Calculated properties

Compound  Space group  System  Method  Result
CoNiCd2  P4/mmm  -  r2SCAN+SOC  density of states within about 0.2 eV of the Fermi energy 0.746 states/eV per atom
LaPtSn  P-6m2, #187  -3.6% biaxial strain in the (11-20) plane, other dimensions held  HSEsol  density of states within about 0.2 eV of the Fermi energy 0.317 states/eV per atom; Fermi velocity averaged over the Fermi surface 6.086 10⁵ m/s; strain energy E_s 42.75 meV per atom; average in-plane stress (tensile positive) -8.763 GPa
VZrPtS6  P3m1, #156  -  r2SCAN+D3(BJ)  density of states within about 0.2 eV of the Fermi energy 0.274 states/eV per atom; spin polarisation of the electronic states near the Fermi level 74.72 %; maximum local spin moment 1.329 μ_B
MoRu3Co2  P-6m2, #187  -  r2SCAN+rVV10  density of states within about 0.2 eV of the Fermi energy 1.008 states/eV per atom; spin polarisation of the electronic states near the Fermi level 0.16 %; maximum local spin moment 1.732 μ_B